When Ga₃AgP₂Se₂ (P4̄m2) is calculated with PBEsol, the formation energy from the elements is -0.39 eV per atom.
When AuNi₂Ti (Pmmn) is calculated with r2SCAN, the formation energy from the elements is -0.36 eV per atom.